Calculated properties

1. hexagonal ZnAu2Ga (P63/mmc), P = 5 GPa: DFT (r2SCAN) cell volume per atom 16.8 Å^3/atom
2. trigonal Ti2Mn3Sb (P-3m1): DFT (r2SCAN) cell volume per atom 15.4 Å^3/atom